At the r2SCAN with HSE06 band edges level, a silicon substitutional on aluminum (Si_{Al}) in monoclinic CuAlTeS in Cc shows a FWHM at 300 K of the luminescence from hole capture by a centre of charge 0 of 0.40 eV.
At the PET-OMAD-S (machine-learned potential) level, GaAlB3N5 in R3m (at 20 GPa) shows an atomic volume of 7.3 A^3/atom.
At the r2SCAN+rVV10 level, monoclinic PbGeS₃ in P2₁/c shows a sulfur 3p occupation number per atom of 4.6 and a S 3p-band center vs. VBM (occupied states) of -2.30 eV.
According to r2SCAN with spin–orbit coupling, Sr2AlNbO6 in Fm-3m has a valence-band spin splitting of 0.00 meV, a coefficient α of the SOC-induced valence-band spin splitting of 0.00 eV Å, a conduction-band spin-orbit splitting Δ_SO of 0.10 eV, a spin-orbit-induced spin splitting in the conduction band of 0.00 meV and a spin-splitting coefficient α_CB of 0.00 eV Å.
According to r2SCAN with HSE06 band edges, In vacancy in In2Ge2O7 in Fd-3m has a (2+/3+) defect level above the top of the valence band of 0.30 eV, a (2+/3+) defect level below the bottom of the conduction band of 2.79 eV, a (3-/2-) defect level above the top of the valence band of 1.49 eV and a (3-/2-) defect level below the bottom of the conduction band of 1.59 eV.
According to r2SCAN+DMFT at 600 K with a fixed double counting, monoclinic Co₂Mo₅N₈ in P2/c (double counting: fixed, bands: r2scan, kelvin: 600) has a relative DMFT spectral weight of the magnetic ions at the poorer gap edge (taken as 0 for no gap or a gap set by a wide band) of 0.00 %.
At the DFT-LDA level, FeTlAl in I4mm shows a magnetic moment per atom of 0.00 μB per atom.
At the r2SCAN meta-GGA level, hexagonal TiBi in P6₃/mmc shows a Ti-3d N(E_F) per eV per Ti atom of 1.35, a Bi-6s N(E_F) per eV per Bi atom of 0.002 and a Bi-6p N(E_F) per eV per Bi atom of 0.042.